Crystal	Symmetry	Method	Result
monoclinic potassium thallium fluoride (KTl₂F₈)	C2/m	DFT-r2SCAN	F 2p orbital occupancy per atom 5.5; fluorine 2p band centre (filled states only, valence band top at zero) -1.35 eV
Mg2RhAl4Ge2	I4/mmm	DFT-r2SCAN	Ge 4p orbital occupancy per atom 3.7; occupied Ge 4p band centre relative to EF -3.37 eV
Ti4AgBi	Cmmm	DFT-r2SCAN	Bi 6p orbital occupancy per atom 3.8; occupied Bi 6p band centre relative to EF -3.92 eV
hexagonal BaCu₂Ga₃ intermetallic	P6/mmm	DFT-r2SCAN	Ga 4p orbital occupancy per atom 2.5; occupied Ga 4p band centre relative to EF -3.01 eV
trigonal lanthanum palladium boride (La₂Pd₆B)	P3̄m1	DFT-r2SCAN	B 2p orbital occupancy per atom 2.2; occupied B 2p band centre relative to EF -5.13 eV
Li5MoO5	C2/m	r2SCAN+U	Mo 4d orbital occupancy per atom 3.5; molybdenum 4d band centre (filled states only, valence band top at zero) -4.97 eV; O 2p orbital occupancy per atom 5.2; oxygen 2p band centre (filled states only, valence band top at zero) -3.49 eV
rhombohedral calcium tin bromide (Ca₂SnBr₆)	R3̄m	r2SCAN+rVV10	Sn 5s orbital occupancy per atom 2.0; tin 5s band centre (filled states only, valence band top at zero) -4.78 eV; Sn 5p orbital occupancy per atom 1.4; Br 4p orbital occupancy per atom 5.6; bromine 4p band centre (filled states only, valence band top at zero) -2.29 eV
monoclinic Y₆PtGe₂Se₃	C2/m	r2SCAN+rVV10	Ge 4p orbital occupancy per atom 3.3; occupied Ge 4p band centre relative to EF -1.65 eV; Se 4p orbital occupancy per atom 4.7; occupied Se 4p band centre relative to EF -4.32 eV
hexagonal LaZnTl intermetallic	P6₃/mmc	DFT-r2SCAN	Tl 6s orbital occupancy per atom 1.4; occupied Tl 6s band centre relative to EF -6.97 eV; Tl 6p orbital occupancy per atom 2.7; occupied Tl 6p band centre relative to EF -1.70 eV
monoclinic thallium copper bromide (Tl₃CuBr₉)	Cc	r2SCAN+U+rVV10	Tl 6s orbital occupancy per atom 1.4; thallium 6s band centre (filled states only, valence band top at zero) -4.80 eV; Tl 6p orbital occupancy per atom 1.2; Cu 3d orbital occupancy per atom 9.5; copper 3d band centre (filled states only, valence band top at zero) -3.44 eV; Br 4p orbital occupancy per atom 5.3
tetragonal NbBe₁₂ intermetallic	I4/mmm	DFT-r2SCAN	Nb 4d orbital occupancy per atom 4.1; occupied Nb 4d band centre relative to EF -2.56 eV
monoclinic silver nickel chromium sulfide (Ag₂NiCr₂S₆)	C2/m	DFT-r2SCAN	S 3p orbital occupancy per atom 4.6; sulfur 3p band centre (filled states only, valence band top at zero) -3.28 eV
CaGaI3	C2/m	r2SCAN+rVV10	Ga 4s orbital occupancy per atom 2.0; gallium 4s band centre (filled states only, valence band top at zero) -3.41 eV; Ga 4p orbital occupancy per atom 1.1; I 5p orbital occupancy per atom 5.5; iodine 5p band centre (filled states only, valence band top at zero) -2.03 eV
triclinic C₂₂H₂₈Cd₃N₂O₁₄P₂	P1̄	r2SCAN+rVV10	C 2p orbital occupancy per atom 2.8; carbon 2p band centre (filled states only, valence band top at zero) -4.60 eV; P 3p orbital occupancy per atom 1.3; phosphorus 3p band centre (filled states only, valence band top at zero) -4.82 eV; O 2p orbital occupancy per atom 4.9; oxygen 2p band centre (filled states only, valence band top at zero) -2.64 eV
monoclinic C₄H₆ClN₃Zn	P2₁/c	r2SCAN+rVV10	Zn 3d orbital occupancy per atom 10; zinc 3d band centre (filled states only, valence band top at zero) -4.75 eV; C 2p orbital occupancy per atom 2.7; carbon 2p band centre (filled states only, valence band top at zero) -4.53 eV; N 2p orbital occupancy per atom 3.6; nitrogen 2p band centre (filled states only, valence band top at zero) -4.31 eV
monoclinic AgMn(PO₄)₂	C2/m	r2SCAN+U	O 2p orbital occupancy per atom 5.0; oxygen 2p band centre (filled states only, valence band top at zero) -3.46 eV